Simulation summary

PET-OMat-S (machine-learned potential) gives In3Ga3N5As (space group Cm, monoclinic) a Voigt–Reuss–Hill shear modulus of 47.94 GPa, a Hill-averaged Young's modulus of 124.4 GPa, a Poisson's ratio from the Hill-averaged bulk and shear moduli of 0.297, an empirical-model Hv of 7.239 GPa, a speed of sound (longitudinal, polycrystalline) of 5.182 km s⁻¹ and a S-wave velocity of the polycrystalline material of 2.784 km s⁻¹.
r2SCAN meta-GGA predicts that ordered Mg0.4Cd0.6S (space group I-4m2, tetragonal) has a Voigt–Reuss–Hill shear modulus of 18.55 GPa, a Hill-averaged Young's modulus of 50.52 GPa, an elastic constant C11 of 92.68 GPa, an elastic constant C12 of 37.05 GPa and an elastic constant C13 of 54.06 GPa.
PET-MAD-S 1.6 (machine-learned potential) gives Ga3VO7 (space group R3m, rhombohedral) a Voigt–Reuss–Hill shear modulus of 56.32 GPa, a Hill-averaged Young's modulus of 149.8 GPa, an elastic constant C11 of 206.4 GPa, an elastic constant C12 of 100.0 GPa, an elastic constant C13 of 119.6 GPa and an elastic constant C33 of 242.1 GPa.
PET-MAD-S 1.6 (machine-learned potential) gives BaAlSiF (space group P4/nmm, tetragonal) a Voigt–Reuss–Hill shear modulus of 32.19 GPa, a Hill-averaged Young's modulus of 80.18 GPa, an elastic constant C11 of 105.5 GPa, an elastic constant C12 of 29.63 GPa, an elastic constant C13 of 35.88 GPa and an elastic constant C33 of 66.94 GPa.
PET-OMAD-S (machine-learned potential) gives ordered Hf0.5Zr0.5Si2 (space group P-1, triclinic) a Voigt–Reuss–Hill shear modulus of 92.77 GPa, a Hill-averaged Young's modulus of 224.8 GPa, a highest phonon frequency at q = 0 for the cell used in the calculation of 437.7 cm^-1, a mixing enthalpy with respect to Cmcm HfSi2 and Cmcm ZrSi2 of 0.761 meV/atom, a Poisson's ratio from the Hill-averaged bulk and shear moduli of 0.212 and a speed of sound (longitudinal, polycrystalline) of 6.216 km s⁻¹.
PET-OMat-S (machine-learned potential) gives Ag2PbS3 (space group Cmc21, orthorhombic) a Voigt–Reuss–Hill shear modulus of 10.34 GPa, a Hill-averaged Young's modulus of 28.87 GPa, a Poisson's ratio from the Hill-averaged bulk and shear moduli of 0.396, a speed of sound (longitudinal, polycrystalline) of 3.297 km s⁻¹, a S-wave velocity of the polycrystalline material of 1.368 km s⁻¹ and a θD from the mean sound velocity of 155.6 K.
PET-OMAD-S (machine-learned potential) predicts that MgTiCl6 (space group P-3, trigonal) has a Voigt–Reuss–Hill shear modulus of 5.20 GPa, a Hill-averaged Young's modulus of 12.91 GPa, a highest phonon frequency at q = 0 for the cell used in the calculation of 430.5 cm^-1, a total-energy difference E − E(ordered R-3) of -30.52 meV/atom and a Poisson's ratio from the Hill-averaged bulk and shear moduli of 0.241.
PET-OMat-S (machine-learned potential) predicts that ordered MgS0.8Se0.2 (space group I4/mmm, tetragonal) has a Voigt–Reuss–Hill shear modulus of 48.95 GPa, a Hill-averaged Young's modulus of 119.6 GPa, an elastic constant C11 of 138.2 GPa, an elastic constant C12 of 36.15 GPa, an elastic constant C13 of 40.61 GPa and an elastic constant C33 of 133.8 GPa.
Stillinger-Weber (force field) predicts that Hg7Se5Te2 (space group R3m) has a Voigt–Reuss–Hill shear modulus of 16.67 GPa, a Hill-averaged Young's modulus of 44.79 GPa, an elastic constant C11 of 70.95 GPa, an elastic constant C12 of 36.59 GPa, an elastic constant C13 of 34.70 GPa and an elastic constant C33 of 76.39 GPa.
SevenNet-l3i5 (machine-learned potential) predicts that MgAl2GeO6 (space group R3, rhombohedral) has a Voigt–Reuss–Hill shear modulus of 114.7 GPa, a Hill-averaged Young's modulus of 288.0 GPa, an elastic constant C11 of 370.6 GPa, an elastic constant C12 of 137.4 GPa, an elastic constant C13 of 96.73 GPa and an elastic constant C33 of 364.9 GPa.
MACE-MPA-0 (machine-learned potential) gives WCo2Cu (space group I4/mmm) a Voigt–Reuss–Hill shear modulus of 103.5 GPa, a Hill-averaged Young's modulus of 272.3 GPa, an elastic constant C11 of 316.4 GPa, an elastic constant C12 of 188.1 GPa, an elastic constant C13 of 218.8 GPa and an elastic constant C33 of 344.5 GPa.
SevenNet-0 (machine-learned potential) predicts that VIrRh (space group P63/mmc, hexagonal) has a Voigt–Reuss–Hill shear modulus of 42.22 GPa, a Hill-averaged Young's modulus of 120.1 GPa, an elastic constant C11 of 318.5 GPa, an elastic constant C12 of 258.9 GPa, an elastic constant C13 of 177.8 GPa and an elastic constant C33 of 469.1 GPa.